DFT results

Cu2CdHfSe4 (I-42m) was studied in DFT (PBEsol), where its volume of the unit cell equals 379.4 Å³ and its number of formula units Z equals 2.

Within OFR2, CsHgScF6 (P312) is found to have a volume of the unit cell of 182.9 Å³, a number of formula units Z of 1 and a volume per atom of 20.32 Å³.

HfMoSi (F-43m) was studied in PET-OMat-S (machine-learned potential), where its volume of the unit cell (12 atoms) equals 235.0 Å³.

Within r²SCAN+SOC, Nb2VSi2 (P4/mbm) is found to have a volume of the unit cell (10 atoms) of 149.8 Å³ and a volume per atom of 14.98 Å³.

Within PET-OMat-S (machine-learned potential), CdAu5P (P4/mmm) is found to have a volume of the unit cell of 130.3 Å³ and a number of atoms in the cell of 7.

CuP4 (P21/c) was studied in r²SCAN+D3(BJ)-ATM, where its volume of the unit cell (Z = 2) equals 165.2 Å³.

Within r²SCAN+SOC, Ir2ZnGa (Cmmm) is found to have a volume of the unit cell of 109.1 Å³, a number of atoms in the cell of 8 and a volume per atom of 13.64 Å³.

Within DFT (PBEsol), Au6AgPd (Cmmm) is found to have a volume of the unit cell (16 atoms) of 265.4 Å³ and a volume per atom of 16.59 Å³.

Within HSE06 hybrid DFT, MgIn2SiO6 (R-3) is found to have a volume of the unit cell (hexagonal axes) of 305.8 Å³, a number of formula units Z of 3 and a volume per atom of 10.19 Å³.

Within r²SCAN+rVV10, C10H12I2N2 (P-1) is found to have a volume of the unit cell (Z = 2) of 598.5 Å³.

Within DFT (PBEsol), IrPTe (P21/c) is found to have a volume of the unit cell (Z = 4) of 227.9 Å³.

Within AM05, MgRh2PdB (P4/mmm) is found to have a volume of the unit cell of 67.67 Å³ and a number of atoms in the cell of 5.

Within r²SCAN+rVV10, In2Ge3Sb2 (Pm) is found to have a volume of the unit cell of 2063 Å³, a number of atoms in the cell of 70 and a volume per atom of 29.47 Å³.

W3RuN4 (P-3m1) was studied in r2SCAN meta-GGA, where its volume of the unit cell equals 80.64 Å³, its number of atoms in the cell equals 8 and its volume per atom equals 10.08 Å³.

Within r²SCAN+U+rVV10, MnMoO4 (I-4) is found to have a volume of the unit cell (12 atoms) of 326.5 Å³.

BaSr2Ti3O9 (P3m1) was studied in DFT (PBE), where its volume of the unit cell equals 190.4 Å³ and its number of atoms in the cell equals 15.